Crystal	Symmetry	Case	Functional	Remark	Result
Ba2Ga5Ge3	Ibam	-	r2SCAN	-	Ba 5p orbital occupancy per atom 5.9; normalized first moment of the occupied Ba 5p projected density of states about E_F -14.11 eV; Ga 4s orbital occupancy per atom 1.2; normalized first moment of the occupied Ga 4s projected density of states about E_F -6.38 eV; Ga 4p orbital occupancy per atom 2.2; normalized first moment of the occupied Ga 4p projected density of states about E_F -3.83 eV
Y2CTe	R-3m	-	r2SCAN	-	distance between the nearest yttrium and carbon atoms 2.58 Å; distance between the nearest yttrium and tellurium atoms 3.11 Å
alpha-Mg2GeO4	-	F(O), 8d site (0.16, 0.52, 0.27), growth conditions most favorable to the defect	r2SCAN with HSE06 band edges	further charges may be stable	defect formation energy at the valence band maximum (q = +1) -2.24 eV; defect formation energy at the valence band maximum (q = 0) 2.02 eV; defect formation energy at the valence band maximum (q = -1) 6.21 eV
Bi12O16F5	P-1	-	r2SCAN	-	magnetic moment 0.03 μ_B/atom
ZrCrFe	Cmcm	-	r2SCAN	-	maximum on-site magnetic moment 2.54 μB; magnetisation μ_0M 0.44 T; Fermi-level spin polarization magnitude 32 %; magnetic energy difference ΔE = E_other − E_FM (lowest-energy other order) -120 meV per magnetic atom
ScIr2Ga	P4/mmm	-	r2SCAN	-	reflectivity at 450 nm 46 %; reflectivity at 550 nm 56 %; reflectivity at 633 nm 52 %; reflectivity at 650 nm 51 %
EuCoTeO6	P-31c	-	r2SCAN+U	-	average Eu Bader charge 2.21 e; average Co Bader charge 1.55 e; average Te Bader charge 3.42 e; average O Bader charge -1.20 e
Ag4TeO5(001) surface	I4/m	5.9 Å thin film	HISS	doubtful: this k-mesh is coarse for a metal	surface ionization potential 6.17 eV
BaTiF6(11-20) [R-3m]/CuAlS2(101) [I-42d] heterojunction	-	-	r2SCAN+rVV10 with HSE06 band edges	-	valence band discontinuity ΔE_v (positive if higher in BaTiF6) -5.43 eV; conduction band discontinuity ΔE_c (positive if higher in BaTiF6) -1.93 eV
amorphous Ge31As38Se31	-	-	r2SCAN+rVV10	a learned potential made the glass	specific heat capacity in the harmonic approximation at 500 K 0.324 J/g·K; specific heat capacity in the harmonic approximation at 600 K 0.326 J/g·K
R-3c Ga2O3(10-11) on P21/c La2Si2O7(001)	-	-	r2SCAN+rVV10	-	work of interfacial separation 2.00 J m⁻²; closest atomic contact across the interface 1.80 Å; interface dipole 0.48 eV
Ca2Ge(011) [Pnma] covered by NiSb2(010) [Pnnm]	-	-	r2SCAN+rVV10	this method failed a lab check: work of separation	work of interfacial separation 1.72 J m⁻²
ZrMoFe4	F-43m	-	r2SCAN	-	ħω_p 3.12 eV; root-mean-square Fermi velocity 2.51 ×10⁵ m/s; ρ_0λ product 13.9 ×10⁻¹⁶ Ω m²; spin polarisation of the current 10 %
K3YAs2O6	P-3m1	-	r2SCAN	-	average K Bader charge 0.84 e; average Y Bader charge 2.27 e; average As Bader charge 1.66 e; average O Bader charge -1.35 e
Sr2ZrSe4	Pbam	-	HSE06	-	calculated band gap E_g 1.65 eV
CoPd2F9	C2	-	r2SCAN+U	-	effective mass of electrons 1.70 mₑ